{"formula": "Cu2FeO2(BO3)", "sg": "P21/c", "xc": "r²SCAN+U", "cell volume V (36 atoms) [Å³]": 352.8}
{"formula": "neptunium nitride", "sg": "P6_3mc", "xc": "DFT (LDA)", "volume of the conventional unit cell (Z = 2) [Å³]": 68.64}
{"formula": "Fe5Co2Pt2Ni", "sg": "P4mm", "xc": "DFT-PBEsol", "conventional cell volume [Å³]": 119.3, "number of atoms in the cell": 10, "volume per atom [Å³]": 11.93}
{"formula": "AgCuHgSnSe4", "sg": "I-4", "xc": "BEEF-vdW", "cell volume V (Z = 2) [Å³]": 450.5, "volume per atom [Å³]": 28.16}
{"formula": "B-Nb2O5", "sg": "C2/c", "xc": "DFT-PBE", "volume of the conventional unit cell [Å³]": 348.4, "number of atoms in the cell": 28, "volume per atom [Å³]": 12.44}
{"formula": "CuMo8", "sg": "I4/mmm", "xc": "DFT-PBEsol", "unit cell volume (Z = 2) [Å³]": 269.9}
{"formula": "Zr2AgGa", "sg": "P4/mmm", "xc": "SOGGA", "unit cell volume [Å³]": 73.50, "number of formula units Z": 1}
{"formula": "K2VMo5S6", "sg": "Pm", "xc": "DFT-PBE", "unit cell volume [Å³]": 307.9, "number of atoms in the cell": 14}
{"formula": "HfZrLiCuSn4", "sg": "Pmm2", "xc": "DFT-PBEsol", "volume of the conventional unit cell (8 atoms) [Å³]": 157.0}
{"formula": "half-Heusler titanium cobalt antimonide", "sg": "F-43m", "xc": "PET-OMAD-S (machine-learned potential)", "volume of the unit cell [Å³]": 196.9, "number of formula units Z": 4}
{"formula": "tantalum tetratelluride", "sg": "P4/mcc", "xc": "DFT-PBEsol", "volume of the conventional unit cell (10 atoms) [Å³]": 284.6}
{"formula": "CdLaYAl", "sg": "F-43m", "xc": "rev-vdW-DF2", "unit cell volume [Å³]": 432.4, "number of atoms in the cell": 16}
{"formula": "rhodium(III) bromide", "sg": "C2/m", "xc": "vdW-DF2", "cell volume [Å³]": 464.9, "number of atoms in the cell": 16, "volume per atom [Å³]": 29.05}
{"formula": "LaVO3", "sg": "Pnma", "xc": "DFT (r2SCAN)", "unit cell volume [Å³]": 241.0, "number of atoms in the cell": 20, "volume per atom [Å³]": 12.05}
{"formula": "ThSn2", "sg": "Cmcm", "xc": "r²SCAN+rVV10", "unit cell volume (Z = 4) [Å³]": 338.0}
{"formula": "Nb2Fe", "sg": "I4/mmm", "xc": "MACE-MPA-0 (machine-learned potential)", "volume of the conventional unit cell (Z = 2) [Å³]": 95.04, "volume per atom [Å³]": 15.84}
{"formula": "ZrTa2C3", "sg": "Immm", "xc": "DFT (r2SCAN)", "unit cell volume (Z = 2) [Å³]": 140.4, "volume per atom [Å³]": 11.70}
{"formula": "MoReS2Te2", "sg": "P3m1", "xc": "PBE+D3(BJ)", "unit-cell volume [Å³]": 120.2, "number of atoms in the cell": 6}
{"formula": "HgAs2", "sg": "Pna2_1", "xc": "r²SCAN+rVV10", "volume of the conventional unit cell [Å³]": 324.1, "number of atoms in the cell": 12, "volume per atom [Å³]": 27.01}
{"formula": "CdIn4As4S", "sg": "R3m", "xc": "DFT-PBEsol", "cell volume V (hexagonal axes) [Å³]": 829.1, "number of atoms in the cell": 30}
{"formula": "HgAl2SeTe3", "sg": "P1", "xc": "vdW-DF-cx", "cell volume V (Z = 1) [Å³]": 214.5}
{"formula": "HfSn2Se6", "sg": "C2/m", "xc": "vdW-DF2", "cell volume V [Å³]": 530.1, "number of formula units Z": 2}
{"formula": "Zr2Bi2N", "sg": "P-3m1", "xc": "DFT (r2SCAN)", "volume of the conventional unit cell [Å³]": 112.6, "number of atoms in the cell": 5, "volume per atom [Å³]": 22.52}
{"formula": "TiV2C2", "sg": "Immm", "xc": "DFT (r2SCAN)", "unit-cell volume [Å³]": 110.5, "number of formula units Z": 2}